Computed values

Within r2SCAN, stannite CuGaSe4Zn2 (space group I-42m, no. 121) is found to have a phonon entropy Sph(50 K) of 36.8 J/(mol K), a phonon entropy Sph(100 K) of 105.6 J/(mol K), a phonon entropy Sph(200 K) of 214.4 J/(mol K), a phonon entropy Sph(298 K) of 288.0 J/(mol K), a phonon entropy Sph(600 K) of 423.2 J/(mol K) and a phonon entropy Sph(1000 K) of 524.8 J/(mol K).
Within r2SCAN+rVV10, SbSc3Te3 (space group I4_132, no. 214) is found to have a phonon entropy Sph(50 K) of 35.7 J/(mol K), a phonon entropy Sph(100 K) of 102.9 J/(mol K), a phonon entropy Sph(200 K) of 203.0 J/(mol K), a phonon entropy Sph(298 K) of 268.1 J/(mol K), a phonon entropy Sph(600 K) of 387.1 J/(mol K) and a phonon entropy Sph(1000 K) of 476.0 J/(mol K).